According to r2SCAN meta-GGA, AlGa$_{2}$InN$_{2}$As$_{2}$ (No. 6) (at 2 GPa) has a d$_{max}$ from As to its first coordination shell of 2.508 Å and a relative volume change of -1.870 %.